cubic Ga₄PN₃ (P4̄3m, #215) was studied in PBEsol, where its unit cell volume (8 atoms) equals 106.6 Å³.
rhombohedral Au₃Cs₃SbP (R3m, #160) was studied in r2SCAN, where its unit cell volume (hexagonal axes) equals 853.0 Å³ and its number of formula units Z equals 3.
Within PBE, LiNiOS (R3m) is found to have a cell volume V (hexagonal axes) of 139.5 Å³ and a number of formula units Z of 3.
Within PBEsol, monoclinic SiSe₂O₆ (P2₁/c, #14) is found to have a unit-cell volume (18 atoms) of 232.9 Å³ and a volume per atom of 12.94 Å³.
Within r2SCAN, monoclinic Sb₄O₅Br₂ (P2₁/c, #14) is found to have a unit cell volume of 466.4 Å³ and a number of formula units Z of 2.
trigonal TaMoTiO₆ (P3̄1c, #163) was studied in r2SCAN, where its volume of the conventional unit cell (Z = 2) equals 202.9 Å³ and its volume per atom equals 11.27 Å³.
Within r2SCAN, Np2PuO6 (Immm) is found to have a volume of the unit cell (18 atoms) of 238.9 Å³.
Within PBE+U, Gd3Fe3Pb4 (I-43d) is found to have a unit cell volume (40 atoms) of 980.4 Å³.